formula	symmetry	functional	result
BaSeF	C2/m	r2SCAN+rVV10	Ba a-axis RMS displacement at 298 K 0.098 Å; rms displacement u_rms of Ba along [010] at T = 298 K 0.098 Å; rms thermal displacement of Ba atoms parallel to c at 298 K 0.118 Å; Se a-axis RMS displacement at 298 K 0.112 Å; rms displacement u_rms of Se along [010] at T = 298 K 0.124 Å; rms thermal displacement of Se atoms parallel to c at 298 K 0.124 Å
Sr2Cu(PO4)2	C2/m	DFT (r2SCAN)	Sr a-axis RMS displacement at 298 K 0.085 Å; rms displacement u_rms of Sr along [010] at T = 298 K 0.095 Å; rms thermal displacement of Sr atoms parallel to c at 298 K 0.090 Å; Cu a-axis RMS displacement at 298 K 0.080 Å; rms displacement u_rms of Cu along [010] at T = 298 K 0.071 Å; rms thermal displacement of Cu atoms parallel to c at 298 K 0.097 Å
SrCaSeS	R3m	r2SCAN+rVV10	rms thermal displacement of Sr atoms parallel to c at 298 K 0.092 Å; Sr RMS displacement ⊥ c at 298 K 0.090 Å; rms thermal displacement of Ca atoms parallel to c at 298 K 0.092 Å; Ca RMS displacement ⊥ c at 298 K 0.095 Å; rms thermal displacement of Se atoms parallel to c at 298 K 0.089 Å; Se RMS displacement ⊥ c at 298 K 0.090 Å
lanthanum metaborate	C2/c	DFT (r2SCAN)	O a-axis RMS displacement at 298 K 0.093 Å; rms displacement u_rms of O along [010] at T = 298 K 0.085 Å; rms thermal displacement of O atoms parallel to c at 298 K 0.104 Å
Rb3W2Cl9	P6_3/mmc	r2SCAN+U+rVV10	rms thermal displacement of Rb atoms parallel to c at 298 K 0.180 Å; Rb RMS displacement ⊥ c at 298 K 0.176 Å; rms thermal displacement of W atoms parallel to c at 298 K 0.139 Å; W RMS displacement ⊥ c at 298 K 0.118 Å; rms thermal displacement of Cl atoms parallel to c at 298 K 0.166 Å; Cl RMS displacement ⊥ c at 298 K 0.159 Å
K4U3MoO12	I4/mmm	r2SCAN+U	rms thermal displacement of O atoms parallel to c at 298 K 0.114 Å; O RMS displacement ⊥ c at 298 K 0.115 Å
SrBiO2F	P2_1/m	DFT (r2SCAN)	O a-axis RMS displacement at 298 K 0.129 Å; rms displacement u_rms of O along [010] at T = 298 K 0.093 Å; rms thermal displacement of O atoms parallel to c at 298 K 0.106 Å; F a-axis RMS displacement at 298 K 0.116 Å; rms displacement u_rms of F along [010] at T = 298 K 0.128 Å; rms thermal displacement of F atoms parallel to c at 298 K 0.132 Å
Ba2IrO4	I4_1/acd	DFT (r2SCAN)	rms thermal displacement of Ba atoms parallel to c at 298 K 0.079 Å; Ba RMS displacement ⊥ c at 298 K 0.085 Å; rms thermal displacement of Ir atoms parallel to c at 298 K 0.060 Å; Ir RMS displacement ⊥ c at 298 K 0.058 Å; rms thermal displacement of O atoms parallel to c at 298 K 0.101 Å; O RMS displacement ⊥ c at 298 K 0.103 Å
CaZn2(O2)(PO4)2	C2/c	DFT (r2SCAN)	P a-axis RMS displacement at 298 K 0.090 Å; rms displacement u_rms of P along [010] at T = 298 K 0.099 Å; rms thermal displacement of P atoms parallel to c at 298 K 0.091 Å; O a-axis RMS displacement at 298 K 0.145 Å; rms displacement u_rms of O along [010] at T = 298 K 0.157 Å; rms thermal displacement of O atoms parallel to c at 298 K 0.170 Å
Cs4Mn2PdF12	I4_1/amd	r2SCAN+U	rms thermal displacement of Cs atoms parallel to c at 298 K 0.152 Å; Cs RMS displacement ⊥ c at 298 K 0.133 Å; rms thermal displacement of Mn atoms parallel to c at 298 K 0.120 Å; Mn RMS displacement ⊥ c at 298 K 0.116 Å; rms thermal displacement of Pd atoms parallel to c at 298 K 0.110 Å; Pd RMS displacement ⊥ c at 298 K 0.096 Å
Y6MnSn2S14	P3	DFT (r2SCAN)	rms thermal displacement of Y atoms parallel to c at 298 K 0.100 Å; Y RMS displacement ⊥ c at 298 K 0.097 Å; rms thermal displacement of Mn atoms parallel to c at 298 K 0.119 Å; Mn RMS displacement ⊥ c at 298 K 0.096 Å; rms thermal displacement of Sn atoms parallel to c at 298 K 0.076 Å; Sn RMS displacement ⊥ c at 298 K 0.101 Å
YIn2AlS6	C2/c	r2SCAN+rVV10	Al a-axis RMS displacement at 298 K 0.106 Å; rms displacement u_rms of Al along [010] at T = 298 K 0.104 Å; rms thermal displacement of Al atoms parallel to c at 298 K 0.102 Å; S a-axis RMS displacement at 298 K 0.115 Å; rms displacement u_rms of S along [010] at T = 298 K 0.113 Å; rms thermal displacement of S atoms parallel to c at 298 K 0.117 Å
V3O7	C2/c	r2SCAN+U	V a-axis RMS displacement at 298 K 0.077 Å; rms displacement u_rms of V along [010] at T = 298 K 0.063 Å; rms thermal displacement of V atoms parallel to c at 298 K 0.069 Å; O a-axis RMS displacement at 298 K 0.108 Å; rms displacement u_rms of O along [010] at T = 298 K 0.097 Å; rms thermal displacement of O atoms parallel to c at 298 K 0.099 Å
DyCuS2	Pnma	DFT (r2SCAN)	S a-axis RMS displacement at 298 K 0.093 Å; rms displacement u_rms of S along [010] at T = 298 K 0.090 Å; rms thermal displacement of S atoms parallel to c at 298 K 0.094 Å
Sr2ScAlO5	Ima2	DFT (r2SCAN)	Sr a-axis RMS displacement at 298 K 0.077 Å; rms displacement u_rms of Sr along [010] at T = 298 K 0.081 Å; rms thermal displacement of Sr atoms parallel to c at 298 K 0.098 Å; Sc a-axis RMS displacement at 298 K 0.086 Å; rms displacement u_rms of Sc along [010] at T = 298 K 0.058 Å; rms thermal displacement of Sc atoms parallel to c at 298 K 0.059 Å
BaCa2RhO5	Immm	DFT (r2SCAN)	Rh a-axis RMS displacement at 298 K 0.048 Å; rms displacement u_rms of Rh along [010] at T = 298 K 0.057 Å; rms thermal displacement of Rh atoms parallel to c at 298 K 0.054 Å; O a-axis RMS displacement at 298 K 0.090 Å; rms displacement u_rms of O along [010] at T = 298 K 0.097 Å; rms thermal displacement of O atoms parallel to c at 298 K 0.083 Å
calcium selenite	Pnma	DFT (r2SCAN)	O a-axis RMS displacement at 298 K 0.113 Å; rms displacement u_rms of O along [010] at T = 298 K 0.103 Å; rms thermal displacement of O atoms parallel to c at 298 K 0.099 Å
BaFe2OS2	Pmmn	DFT (r2SCAN)	O a-axis RMS displacement at 298 K 0.109 Å; rms displacement u_rms of O along [010] at T = 298 K 0.092 Å; rms thermal displacement of O atoms parallel to c at 298 K 0.122 Å; S a-axis RMS displacement at 298 K 0.094 Å; rms displacement u_rms of S along [010] at T = 298 K 0.100 Å; rms thermal displacement of S atoms parallel to c at 298 K 0.100 Å
AgMgCrF6	P-31c	r2SCAN+U	rms thermal displacement of F atoms parallel to c at 298 K 0.142 Å; F RMS displacement ⊥ c at 298 K 0.122 Å
ordered W0.75Mo0.25	P4/mmm	DFT (r2SCAN)	rms thermal displacement of W atoms parallel to c at 298 K 0.046 Å; W RMS displacement ⊥ c at 298 K 0.046 Å; rms thermal displacement of Mo atoms parallel to c at 298 K 0.047 Å; Mo RMS displacement ⊥ c at 298 K 0.047 Å
LaSiF7	P2_1/c	DFT (r2SCAN)	La a-axis RMS displacement at 298 K 0.073 Å; rms displacement u_rms of La along [010] at T = 298 K 0.100 Å; rms thermal displacement of La atoms parallel to c at 298 K 0.075 Å; Si a-axis RMS displacement at 298 K 0.081 Å; rms displacement u_rms of Si along [010] at T = 298 K 0.084 Å; rms thermal displacement of Si atoms parallel to c at 298 K 0.079 Å
NaBaP3O6N3H3	C2/m	DFT (r2SCAN)	Na a-axis RMS displacement at 298 K 0.195 Å; rms displacement u_rms of Na along [010] at T = 298 K 0.105 Å; rms thermal displacement of Na atoms parallel to c at 298 K 0.186 Å; Ba a-axis RMS displacement at 298 K 0.095 Å; rms displacement u_rms of Ba along [010] at T = 298 K 0.093 Å; rms thermal displacement of Ba atoms parallel to c at 298 K 0.090 Å
Na2Ba2UO2S4	P-1	DFT (r2SCAN)	S a-axis RMS displacement at 298 K 0.140 Å; rms displacement u_rms of S along [010] at T = 298 K 0.117 Å; rms thermal displacement of S atoms parallel to c at 298 K 0.116 Å
SrCaMgAs2	Cmc21	r2SCAN+rVV10	Sr a-axis RMS displacement at 298 K 0.099 Å; rms displacement u_rms of Sr along [010] at T = 298 K 0.095 Å; rms thermal displacement of Sr atoms parallel to c at 298 K 0.139 Å; Ca a-axis RMS displacement at 298 K 0.096 Å; rms displacement u_rms of Ca along [010] at T = 298 K 0.113 Å; rms thermal displacement of Ca atoms parallel to c at 298 K 0.090 Å